Calculated properties

tetragonal SrBaSb (I4/mmm), in the unit cell of SrCaSb
functional: mBEEF
DOS near EF (about ±0.2 eV): 0.343 states/eV per atom

tetragonal CuTi₄Al₅ (P4/mmm), shear strain of +2.25% between the [001] and [110] directions
functional: HSE06
DOS near EF (about ±0.2 eV): 0.484 states/eV per atom
ΔE vs. the undeformed cell: 2.988 meV per atom
shear stress component: 2.752 GPa

orthorhombic FeGaIn (Pmmm)
functional: rMS-RPBEl
DOS near EF (about ±0.2 eV): 0.554 states/eV per atom
Fermi-surface average of vF: 4.558 10⁵ m/s
spin polarization around the Fermi energy: -6.83 %
largest on-site spin moment: 1.623 μB

BaCu2As2 (P4/nmm), on the lattice of BaCu2Sb2
functional: HSE06
DOS near EF (about ±0.2 eV): 0.366 states/eV per atom